First-principles data

Calculations on a-SiC0.816N0.224 (density 2.800 g/cm³) with r²SCAN+rVV10 (remark: a learned potential made the glass) yield a Cahill–Pohl κ_min at 300 K of 1.6 W/m·K, a Cahill–Pohl κ_min in the high-temperature limit of 2.5 W/m·K, a longitudinal acoustic velocity of 10.3 km/s and a shear-wave velocity VS of 6.56 km/s.
With r²SCAN+D3(BJ), we obtain for orthorhombic Mo2ReSe8Ta (Pmm2, No. 25) an average volume per atom of 21 A^3/atom.
Calculations on orthorhombic Br2Sr (Pnma, No. 62) with r²SCAN+rVV10 yield a bulk modulus B0 of 23 GPa.
With r²SCAN, we obtain for monoclinic CaLaMgNbO6 (Cm, No. 8) (remark: signs depend on the cell's orientation) a nonlinear optical coefficient d12 of 2.67 pm/V, a nonlinear optical coefficient d33 of -2.29 pm/V, a nonlinear optical coefficient d31 of 1.98 pm/V, a nonlinear optical coefficient d32 of 1.35 pm/V, a nonlinear optical coefficient d13 of -0.38 pm/V and a nonlinear optical coefficient d11 of -0.20 pm/V.